formula	symmetry	functional	result
GaCu4Y	Cmmm, #65	r2SCAN meta-GGA	unit cell volume (Z = 2) 179.8 Å³; volume per atom 14.98 Å³
Al8Cu4Lu	I4/mmm, #139	r2SCAN meta-GGA	unit cell volume (26 atoms) 384.0 Å³
TiW3	Pm-3n, #223	MS-B86bl	unit cell volume (8 atoms) 128.2 Å³
Zn3BeTe4	P-43m, #215	DFT (PBEsol)	unit cell volume 210.0 Å³; number of atoms in the cell 8
Zn6Ca	Pnma, #62	r2SCAN meta-GGA	unit cell volume 457.2 Å³; number of atoms in the cell 28
spinel-type AlFe2O4	-	DFT (PBEsol)	unit cell volume 569.3 Å³; number of formula units Z 8
GaInSSe	P-6m2, #187	PET-MAD-S 1.6+D3(BJ) (machine-learned potential)	unit cell volume 200.6 Å³; number of formula units Z 2; volume per atom 25.08 Å³
Cd2SiTe4	I-4, #82	r2SCAN+rVV10	unit cell volume (Z = 2) 451.9 Å³; volume per atom 32.28 Å³